r2SCAN+rVV10 run on TiAlN2(001) [rock salt (100)]/RuSi(100) junction (remark: this method failed a lab check: work of separation) finished: interfacial work of separation = 3.11 J/m2
r2SCAN+rVV10 run on ε-GaSe(0001)/Y3TaO7(110) junction finished: interfacial work of separation = 0.44 J/m2, shortest distance across the interface = 3.12 Å, potential step due to the interface dipole = -0.20 eV
r2SCAN+rVV10 run on CaHBr(001)/BaSnO3(100) junction finished: interfacial work of separation = 0.301 J/m2, shortest distance across the interface = 3.08 Å, potential step due to the interface dipole = -0.213 eV
r2SCAN+rVV10 run on ZrS3(001)/Dy2O3(110) junction finished: interfacial work of separation = 0.51 J/m2, shortest distance across the interface = 2.98 Å, potential step due to the interface dipole = 0.05 eV
r2SCAN+rVV10 run on Fm-3m NbC(100) on Fm-3m HfN(100) finished: interfacial work of separation = 3.90 J/m2, shortest distance across the interface = 2.20 Å, contact potential difference = 1.55 eV
r2SCAN+rVV10 run on HfS3(001)/MgF2(110) junction finished: interfacial work of separation = 0.21 J/m2, shortest distance across the interface = 2.91 Å, potential step due to the interface dipole = -0.01 eV
r2SCAN+rVV10 run on Pd(100)/ScS(100) junction finished: interfacial work of separation = 2.82 J/m2, shortest distance across the interface = 2.33 Å, contact potential difference = 2.47 eV
r2SCAN+rVV10 run on P6/mmm LaZn5(0001) on P42/mnm MoO2(100) finished: interfacial work of separation = 1.89 J/m2, shortest distance across the interface = 1.95 Å, contact potential difference = -2.51 eV
r2SCAN+rVV10 run on V2GaC(0001)/InGaZnO4(11-20) junction (remark: this method failed a lab check: work of separation) finished: interfacial work of separation = 3.31 J/m2
r2SCAN+rVV10 run on ZnF2(110)/Ca3GeO(001) junction finished: interfacial work of separation = 1.55 J/m2, shortest distance across the interface = 2.28 Å, potential step due to the interface dipole = 2.15 eV
r2SCAN+rVV10 run on SnSe2(0001)/MgSe(100) junction finished: interfacial work of separation = 0.27 J/m2, shortest distance across the interface = 3.29 Å, potential step due to the interface dipole = 0.03 eV
r2SCAN+rVV10 run on monoclinic ZrO2(11-1)/CdO(100) junction finished: interfacial work of separation = 1.10 J/m2, shortest distance across the interface = 2.18 Å, potential step due to the interface dipole = 1.78 eV
r2SCAN+rVV10 run on Fm-3m ScS(100) on P63mc BeO(10-10) (remark: this method failed a lab check: work of separation) finished: interfacial work of separation = 0.52 J/m2
r2SCAN+rVV10 run on Fm-3m CeO2(111) on R-3m Bi2Te3(0001) finished: interfacial work of separation = 0.301 J/m2, shortest distance across the interface = 3.09 Å, potential step due to the interface dipole = -0.00557 eV
r2SCAN+rVV10 run on Co2B(110)/TiN(100) junction, coincidence cell 2 finished: interfacial work of separation = 2.93 J/m2, shortest distance across the interface = 1.95 Å, contact potential difference = 2.05 eV
r2SCAN+rVV10 run on P63/mmc Ho(10-10) on Pnma La2TiO5(010) (remark: this method failed a lab check: work of separation) finished: interfacial work of separation = 1.49 J/m2
r2SCAN+rVV10 run on TaNi2(112)/tetragonal PbTiO3(100) junction (remark: this method failed a lab check: work of separation) finished: interfacial work of separation = 2.60 J/m2
r2SCAN+rVV10 run on MoSe2(0001)/BP(111)B junction finished: interfacial work of separation = 0.47 J/m2, shortest distance across the interface = 3.41 Å, potential step due to the interface dipole = -0.58 eV
r2SCAN+rVV10 run on trigonal GeO2(10-10)/CdAs2(110) junction finished: interfacial work of separation = 1.31 J/m2, shortest distance across the interface = 1.79 Å, potential step due to the interface dipole = 1.98 eV
r2SCAN+rVV10 run on Pnma TiSi(001) on I4/mcm FeSn2(100) finished: interfacial work of separation = 3.04 J/m2, shortest distance across the interface = 2.37 Å, contact potential difference = 0.04 eV
r2SCAN+rVV10 run on Ni2In3(10-10)/LaZn(111) junction finished: interfacial work of separation = 2.60 J/m2, shortest distance across the interface = 2.55 Å, contact potential difference = 1.76 eV
r2SCAN+rVV10 run on P-3m1 CaO2H2(0001) on F-43m YNiBi(110) finished: interfacial work of separation = 0.55 J/m2, shortest distance across the interface = 2.30 Å, potential step due to the interface dipole = -3.12 eV
r2SCAN+rVV10 run on CdZnTe2(100) [zincblende (110)]/Cu2GeSe3(010) junction finished: interfacial work of separation = 0.35 J/m2, shortest distance across the interface = 2.41 Å, potential step due to the interface dipole = -0.48 eV
r2SCAN+rVV10 run on SnO2-terminated cubic perovskite-type BaSnO3(001) covered by CuZn(110) (remark: this method failed a lab check: a work of adhesion's change between two substrates) finished: interfacial work of separation = 1.52 J/m2, adhesion work (no more than twice the surface energy of the metal) = 1.52 J/m2, Young contact angle θY = 93 deg